- Sr2Pt4Al3Ge (space group P-4m2): DFT-r2SCAN 5d-projected electron count per Pt site in the occupied bands 9.2, band center ε_5d − EF of occupied Pt states -3.73 eV, 3p-projected electron count per Al site in the occupied bands 2.2, band center ε_3p − EF of occupied Al states -3.36 eV, 4s-projected electron count per Ge site in the occupied bands 1.5, band center ε_4s − EF of occupied Ge states -8.87 eV
- Rb3Nd2TbS6 (space group C2/m): DFT-HSE06 (remark: 4f levels left out) calculated direct gap Eg^dir 3.46 eV
- Ga₂AgRh₄Mn (space group No. 123): DFT-r2SCAN ΔHf -0.44 eV/atom
- C20H24CdCl2N4O10 (space group P-1): r²SCAN + SOC VB spin splitting 0.00 meV, valence-band spin-splitting constant 0.00 eV Å, CB spin splitting 0.00 meV, linear spin-splitting coefficient of the conduction band 0.00 eV Å